Calculated properties

r2SCAN predicts that KCO2N3 in P21/c has a mean on site force constant (K) of 29 N/m, a mean on site force constant (C) of 909 N/m, a mean on site force constant (O) of 385 N/m and a mean on site force constant (N) of 678 N/m.
r2SCAN gives tetragonal Ru2Rh3Al5 in P4/mmm a density of 8.121 g/cm³, a mean distance to the nearest neighbour of 2.562 Å, a lattice constant a of 2.977 Å, a lattice constant c of 14.90 Å and a mean distance from the Ru site to its 8 nearest neighbours of 2.552 Å.
HSE06+SOC predicts that the interface of Al0.5625Ga0.4375As with Ge grown on GaAs(110) (remark: this method failed a lab check: barrier for electrons) has an electron barrier from the first layer into the second of -0.282 eV.
r2SCAN+U predicts that hexagonal Zr7Ti2O9 in P-62m has a volume of 12 Å³/atom.
r2SCAN+rVV10 predicts that InAl2As3 in Cc (at 300 K) has a cubic forces at classical thermal displacements percent of harmonic of 17, a four phonon percent of heat carrying phonons scattering of 11 and a tunnelling percent of conductivity of 0.00.
r2SCAN+rVV10 gives monoclinic Y5BiSe4 in C2/m an interband ε2 (3 eV) of 5.7 and an interband ε2 (5 eV) of 6.5.
r2SCAN predicts that triclinic ordered AgCd0.5Zn1.5GaS4 in P1 (at 8 GPa) has a volume of 19 Å³/atom.
r2SCAN predicts that tetragonal MnRhZn2 in I4/mmm has a permittivity at 633 nm (ε1) of 6.6 and a permittivity at 633 nm (ε2) of 19.
r2SCAN+rVV10 shifted to the HSE06 gap predicts that tetragonal FrLiMgPo2 in I-4m2 has a refractive index at 589 nm (across c) of 2.70 and a refractive index at 589 nm (along c) of 2.71.
r2SCAN gives tetragonal Sr2AuZn7 in P-4m2 a width of hyperbolic range of 0.00 eV and a mean interband ε2 from 800 to 2500 nm of 38.
strained cells' levels (r2SCAN, without spin-orbit coupling) predicts that tetragonal beryllium phosphide (Be3P2) in I-42d (temperature: 300, bands: hse06, carriers: electrons, doping: 19) has an electrons' deformation potential of 3.5 eV.
HISS+SOC predicts that hexagonal KLuO2 in P6_3/mmc has a computed band gap of 6.3 eV.
r2SCAN gives tetragonal Zr2IrGa8 in P4/mmm a width of hyperbolic range of 0.00 eV and a mean interband ε2 from 800 to 2500 nm of 40.
r2SCAN+rVV10 predicts that monoclinic Rb2Ag2PaSe4 in C2/m has an electrons per atom (filled shells, Rb 4p) of 6.0, a band centre from the valence band top (filled shells, Rb 4p) of -11.93 eV, an electrons per atom (filled shells, Ag 4d) of 9.8, a band centre from the valence band top (filled shells, Ag 4d) of -4.58 eV, an electrons per atom (filled shells, Pa 6d) of 2.4 and an electrons per atom (filled shells, Pa 5f) of 1.9.
r2SCAN+rVV10 predicts that C17H10F5FeNO in P21 has a mean Bader basin volume (N) of 14.5 Å³, a mean Bader basin volume (H) of 5.9 Å³, a mean Bader basin volume (Fe) of 10.3 Å³, a mean Bader basin volume (C) of 9.4 Å³, a mean Bader basin volume (O) of 17.1 Å³ and a mean Bader basin volume (F) of 15.0 Å³.
HSE06 gives Na4SrSi2Te6 in C2 a computed least direct gap of 2.71 eV, a computed band gap with spin-orbit coupling of 2.50 eV and a computed least direct gap with spin-orbit coupling of 2.62 eV.